Simulation summary

Q: What does HSE06 hybrid DFT give for p-type conduction in CsNdO₂ (P6₃/mmc)?
A: The peak thermoelectric power factor per relaxation time at room temperature is 30 ×10¹⁰ W/(m K² s), the peak thermoelectric power factor per relaxation time at 600 K is 42 ×10¹⁰ W/(m K² s) and the peak thermoelectric power factor per relaxation time at 900 K is 44 ×10¹⁰ W/(m K² s).

Task: estimate the HSE06 + spin-orbit coupling result for p-type conduction in MgPSeS₂ (C2/m).
Answer: peak thermoelectric power factor per relaxation time at room temperature 14 ×10¹⁰ W/(m K² s), peak thermoelectric power factor per relaxation time at 600 K 27 ×10¹⁰ W/(m K² s) and peak thermoelectric power factor per relaxation time at 900 K 38 ×10¹⁰ W/(m K² s)

Q: What does r2SCAN + spin-orbit coupling give for electrons in Ag2SnSeS2 (Cmc21) (remark: The undoped crystal's own electrons and holes change the coefficient by 10 μV/K or more up to 10¹⁸ per cm³ at 600 K and up to 10¹⁹ at 900 K, and the second set's often at heavier doping and lower temperature too. Those values hang on the gap, and on giving electrons and holes the same relaxation time. r2SCAN usually makes a gap too narrow. HSE06 gives these bands a gap of 1.04 eV)?
A: The peak thermoelectric power factor per relaxation time at room temperature is 1.2 ×10¹⁰ W/(m K² s), the peak thermoelectric power factor per relaxation time at 600 K is 3.3 ×10¹⁰ W/(m K² s) and the peak thermoelectric power factor per relaxation time at 900 K is 5.9 ×10¹⁰ W/(m K² s).

Q: What does HSE06 + spin-orbit coupling give for electrons as charge carriers in Se₂S (C2)?
A: The (PF/τ)_max (300 K, abs(S) ≥ 100 μV/K) is 9.3 ×10¹⁰ W/(m K² s).

Q: What does r2SCAN + spin-orbit coupling give for electrons in Au2HfTe3 (C2/m) (remark: The undoped crystal's own electrons and holes change the coefficient by 10 μV/K or more up to 10¹⁹ per cm³ at 600 K and up to 10²⁰ at 900 K, and the second set's often at heavier doping and lower temperature too. Those values hang on the gap, and on giving electrons and holes the same relaxation time. r2SCAN usually makes a gap too narrow. HSE06 gives these bands a gap of 0.71 eV)?
A: The peak thermoelectric power factor per relaxation time at room temperature is 21 ×10¹⁰ W/(m K² s), the peak thermoelectric power factor per relaxation time at 600 K is 43 ×10¹⁰ W/(m K² s) and the peak thermoelectric power factor per relaxation time at 900 K is 54 ×10¹⁰ W/(m K² s).

Q: What does r2SCAN + spin-orbit coupling give for p-type conduction in ordered Sn₀.₅Si₀.₅F₃ (Fm-3m)?
A: The peak thermoelectric power factor per relaxation time at room temperature is 29 ×10¹⁰ W/(m K² s), the peak thermoelectric power factor per relaxation time at 600 K is 42 ×10¹⁰ W/(m K² s) and the peak thermoelectric power factor per relaxation time at 900 K is 47 ×10¹⁰ W/(m K² s).

Task: estimate the r2SCAN + spin-orbit coupling result for p-type conduction in ZrNiGe (Pnma) (remark: The undoped crystal's own electrons and holes change the coefficient by 10 μV/K or more up to 10²¹ per cm³ at 300 K, up to 10²¹ at 600 K and up to 10²¹ at 900 K, and the second set's often at heavier doping and lower temperature too. Those values, of which some even have their sign reversed, hang on the overlap, and on giving electrons and holes the same relaxation time. HSE06 gives these bands no gap).
Answer: peak thermoelectric power factor per relaxation time at room temperature 2.4 ×10¹⁰ W/(m K² s) and peak thermoelectric power factor per relaxation time at 600 K 0.49 ×10¹⁰ W/(m K² s)

Q: What does r2SCAN + spin-orbit coupling give for holes in TiRuIrGa (F-43m) (remark: The undoped crystal's own electrons and holes change the coefficient by 10 μV/K or more up to 10¹⁹ per cm³ at 300 K, up to 10²⁰ at 600 K and up to 10²⁰ at 900 K, and the second set's often at heavier doping and lower temperature too. Those values hang on the gap, and on giving electrons and holes the same relaxation time. HSE06 gives these bands a gap of 0.52 eV)?
A: The (PF/τ)_max (300 K, abs(S) ≥ 100 μV/K) is 4.9 ×10¹⁰ W/(m K² s) and the (PF/τ)_max (600 K, abs(S) ≥ 100 μV/K) is 13 ×10¹⁰ W/(m K² s).

Task: estimate the HSE06 + spin-orbit coupling result for electrons as charge carriers in BaAg₂SnTeS₃ (P1).
Answer: peak thermoelectric power factor per relaxation time at room temperature 8.8 ×10¹⁰ W/(m K² s), peak thermoelectric power factor per relaxation time at 600 K 21 ×10¹⁰ W/(m K² s) and peak thermoelectric power factor per relaxation time at 900 K 28 ×10¹⁰ W/(m K² s)

Task: estimate the HSE06 + spin-orbit coupling result for electrons in CaC6 (R-3m).
Answer: peak thermoelectric power factor per relaxation time at room temperature 0.20 ×10¹⁰ W/(m K² s), peak thermoelectric power factor per relaxation time at 600 K 0.83 ×10¹⁰ W/(m K² s) and peak thermoelectric power factor per relaxation time at 900 K 1.9 ×10¹⁰ W/(m K² s)

Task: estimate the r2SCAN + spin-orbit coupling result for electrons as charge carriers in ordered Ga₀.₂₅Al₀.₇₅As (P-43m).
Answer: peak thermoelectric power factor per relaxation time at room temperature 7.9 ×10¹⁰ W/(m K² s), peak thermoelectric power factor per relaxation time at 600 K 29 ×10¹⁰ W/(m K² s) and peak thermoelectric power factor per relaxation time at 900 K 59 ×10¹⁰ W/(m K² s)

Task: estimate the HSE06 + spin-orbit coupling result for electrons as charge carriers in magnesium tetrahydroaluminate (P-3m1).
Answer: peak thermoelectric power factor per relaxation time at room temperature 8.3 ×10¹⁰ W/(m K² s), peak thermoelectric power factor per relaxation time at 600 K 22 ×10¹⁰ W/(m K² s) and peak thermoelectric power factor per relaxation time at 900 K 41 ×10¹⁰ W/(m K² s)